{"compound": "FeMg2TeO6", "space_group": "P1", "method": "r2SCAN+U", "c_v at 298 K [J g⁻¹ K⁻¹]": 0.561}
{"compound": "Ca2ZnB2O6", "space_group": "C2/m", "method": "r2SCAN", "c_v at 298 K [J g⁻¹ K⁻¹]": 0.710}
{"compound": "SnRb4O4", "space_group": "P-1", "method": "r2SCAN", "c_v at 298 K [J g⁻¹ K⁻¹]": 0.381}
{"compound": "BiBaO2Cl", "space_group": "Cmcm", "method": "r2SCAN", "c_v at 298 K [J g⁻¹ K⁻¹]": 0.267}
{"compound": "NaC4N3", "space_group": "P-1", "method": "r2SCAN", "c_v at 298 K [J g⁻¹ K⁻¹]": 1.14}
{"compound": "TaLaCa2O6", "space_group": "Pc", "method": "r2SCAN", "c_v at 298 K [J g⁻¹ K⁻¹]": 0.405}
{"compound": "AlBaSi4O3N5", "space_group": "Cmc2_1", "method": "r2SCAN", "c_v at 298 K [J g⁻¹ K⁻¹]": 0.531}
{"compound": "Sn2RuNiTa2", "space_group": "I-42d", "method": "r2SCAN", "c_v at 298 K [J g⁻¹ K⁻¹]": 0.185}
{"compound": "(C4H8N10)Cl2·2H2O", "space_group": "P-1", "method": "r2SCAN+rVV10", "c_v at 298 K [J g⁻¹ K⁻¹]": 1.07}
{"compound": "BiAgY4S8", "space_group": "R3m", "method": "r2SCAN+rVV10", "c_v at 298 K [J g⁻¹ K⁻¹]": 0.348}
{"compound": "monoclinic ZnSiO3 pyroxene", "method": "r2SCAN", "c_v at 298 K [J g⁻¹ K⁻¹]": 0.593}
{"compound": "NiCrO4·H2O", "space_group": "C2/c", "method": "r2SCAN+U", "c_v at 298 K [J g⁻¹ K⁻¹]": 0.712}
{"compound": "ScGd3O6", "space_group": "Cmc2_1", "method": "r2SCAN", "c_v at 298 K [J g⁻¹ K⁻¹]": 0.332}
{"compound": "MnNiMg14O16", "space_group": "Pmmm", "method": "r2SCAN+U", "c_v at 298 K [J g⁻¹ K⁻¹]": 0.841}
{"compound": "GaRb3O3", "space_group": "C2/m", "method": "r2SCAN", "c_v at 298 K [J g⁻¹ K⁻¹]": 0.410}
{"compound": "aragonite-type PbCO3", "method": "r2SCAN", "c_v at 298 K [J g⁻¹ K⁻¹]": 0.313}